Calculated properties

orthorhombic ammonium beryllium phosphate (Pna21, No. 33); r2SCAN; shear elastic modulus: 39.2 GPa; modulus of elasticity in tension: 98.7 GPa; negative ratio of transverse to axial strain: 0.26; crystallographic density D_x: 2.19 g/cm³; bulk modulus −V(∂P/∂V): 68.2 GPa; A_U: 0.87
cubic nickel orthotitanate (Fd-3m, No. 227); r²SCAN+U; shear elastic modulus: 75 GPa; modulus of elasticity in tension: 199 GPa
rhombohedral BiSb3 (R-3m, No. 166); r²SCAN+rVV10; shear elastic modulus: 22.7 GPa; modulus of elasticity in tension: 56.6 GPa; negative ratio of transverse to axial strain: 0.25; crystallographic density D_x: 7.40 g/cm³; bulk modulus −V(∂P/∂V): 33.4 GPa; A_U: 2.8
hexagonal Cu4Mn3Ge2 (P-62m, No. 189); r2SCAN; shear elastic modulus: 56.4 GPa; modulus of elasticity in tension: 146 GPa; negative ratio of transverse to axial strain: 0.29; crystallographic density D_x: 7.84 g/cm³; bulk modulus −V(∂P/∂V): 116 GPa; A_U: 0.38
orthorhombic Al5La4Br2 (Cmmm, No. 65); r2SCAN; shear elastic modulus: 35.1 GPa; modulus of elasticity in tension: 85.4 GPa; negative ratio of transverse to axial strain: 0.22; crystallographic density D_x: 4.59 g/cm³; bulk modulus −V(∂P/∂V): 49.6 GPa; A_U: 0.63
trigonal Zn2LaBaGe2 (P-3m1, No. 164); r2SCAN; shear elastic modulus: 42.9 GPa; modulus of elasticity in tension: 104 GPa; negative ratio of transverse to axial strain: 0.21; crystallographic density D_x: 6.04 g/cm³; bulk modulus −V(∂P/∂V): 58.5 GPa; A_U: 0.17
PbMg2O4 (Imma); r2SCAN; shear elastic modulus: 64 GPa; modulus of elasticity in tension: 164 GPa
monoclinic InSbSe (C2/m, No. 12); r²SCAN+rVV10; shear elastic modulus: 14 GPa; modulus of elasticity in tension: 36 GPa